Calculations on Ti3Te (No. 194) with r2SCAN yield a theoretical density of 6.422 g/cm³, an avg. NN distance rNN of 2.825 Å, a lattice constant a of 5.780 Å, a c of 4.847 Å and a minimum distance from Ti to any other atom of 2.803 Å.

With r²SCAN+D4, we obtain for La2O2Te (No. 139) a theoretical density of 6.54 g/cm³ and an energy relative to competing phases of -218 meV atom⁻¹.

Calculations on Sr2FeAuP2 (No. 187) with PBEsol (remark: not the ground state) yield a theoretical density of 6.322 g/cm³, an avg. NN distance rNN of 2.650 Å, a lattice constant a of 4.115 Å, a c of 8.778 Å and an avg. NN distance at the Fe site (3 neighbors) of 2.376 Å.

With r2SCAN, we obtain for BaCu2Sb2 (I4/mmm) a theoretical density of 7.10 g/cm³.

With r²SCAN+rVV10, we obtain for a-Ge0.1Sb0.08Te0.82 (remark: a learned potential made the glass) a mass per unit volume of 5.68 g/cm³.

With r²SCAN+rVV10, we obtain for NaCaMgZrCo3Si3 (P4/nmm) a theoretical density of 4.08 g/cm³, an energy relative to competing phases of 40 meV atom⁻¹, an atomization energy per atom of 4.56 eV atom⁻¹ and a total density of states (TDOS) at EF of 0.51 per eV per atom.

Calculations on TbNi2Si2 (I4/mmm) with r2SCAN yield a theoretical density of 7.45 g/cm³, an energy relative to competing phases of -58 meV atom⁻¹ and a total density of states (TDOS) at EF of 0.60 per eV per atom.

Calculations on BaSrAs (R3m) with vdW-DF-cx yield a theoretical density of 3.69 g/cm³, an energy relative to competing phases of 110 meV atom⁻¹ and a total density of states (TDOS) at EF of 0.28 per eV per atom.

With r2SCAN, we obtain for CuZr8N8S5 (P3m1) a theoretical density of 5.42 g/cm³, an energy relative to competing phases of 19 meV atom⁻¹, an atomization energy per atom of 6.47 eV atom⁻¹ and a total density of states (TDOS) at EF of 0.12 per eV per atom.

Calculations on In3Ga3Sn (R-3) with r2SCAN (remark: elastically unstable) yield a theoretical density of 6.71 g/cm³.

With r2SCAN, we obtain for RbDy2AlO5 (R32) a theoretical density of 6.34 g/cm³.

With a learned potential, we obtain for a-Ga0.08Ge0.15Te0.77 a mass per unit volume of 5.384 g/cm³, a number of atoms per unit volume of 28.263 atoms/nm³ and an average CN of 2.657.

With r²SCAN+rVV10, we obtain for a-As0.28Sb0.1Te0.38Se0.24 (remark: a learned potential made the glass) a mass per unit volume of 5.26 g/cm³.

Calculations on Rb2CuP (Cmcm) with HSE06 yield a theoretical density of 3.701 g/cm³, an avg. NN distance rNN of 2.867 Å, a lattice constant a of 10.40 Å, a lattice constant b of 7.530 Å, a c of 6.082 Å and a mean separation ⟨d⟩ between copper and its 2 closest neighbors of 2.251 Å.

With r2SCAN, we obtain for amorphous Ni44Ta31B18P7 (remark: a learned potential made the glass) a mass per unit volume of 11.8 g/cm³.

With r²SCAN+rVV10, we obtain for KLaSiSe4 (No. 4) a theoretical density of 4.31 g/cm³, an energy relative to competing phases of -43 meV atom⁻¹ and an atomization energy per atom of 4.47 eV atom⁻¹.